First-principles data

crystal, space group, functional, result
KMn4Sb2As, P4/mmm, r2SCAN, conventional cell volume 198.5 Å³; number of formula units Z 1
ordered Ge₀.₂Si₀.₈C, R3m, PET-OMAD-S (machine-learned potential), unit cell volume (hexagonal axes) 319.6 Å³; number of atoms in the cell 30; volume per atom 10.65 Å³
Th2Al, I4/mcm, PBEsol, cell volume 324.6 Å³; number of atoms in the cell 12
Pt₂AgS₃, P3̄m1, TPSSh, cell volume V (Z = 2) 224.8 Å³
NbCo₂Sb, Fm3̄m, r2SCAN, conventional cell volume (Z = 4) 235.1 Å³
Cs2MgI4, I4/mmm, PBEsol+D3(BJ), unit cell volume (14 atoms) 587.8 Å³
La₃ThP₄, Pm3̄m, r2SCAN, unit cell volume (8 atoms) 216.6 Å³
PbSrSc4O8, P-31m, HSE06, unit cell volume (Z = 1) 232.0 Å³; volume per atom 16.57 Å³